crystal & space group & case & functional & result \\
\hline
Mg2ZnBN3 & P63/mmc, hexagonal & T = 300 K & r²SCAN & percentage ratio of third-order to harmonic forces under classical thermal sampling 17; 100 × τ_4ph⁻¹/τ_total⁻¹ for heat-carrying modes 8; coherences' conductivity κ_C as a percentage of total lattice thermal conductivity 1 \\
La2SbTe & R-3m, rhombohedral & - & r²SCAN+rVV10 & computed band-gap energy 0.00 eV \\
TaPt2B & P-3m1 & - & r²SCAN & density 17.67 g/cc; formation energy with respect to competing phases 169 meV per atom; energy of cohesion 6.93 eV atom⁻¹; density of states at the Fermi level 0.46 per eV per atom \\
Pd5AgAu4 & P4/mmm, tetragonal & - & r²SCAN & mean atomic volume 16.1 Å³/atom \\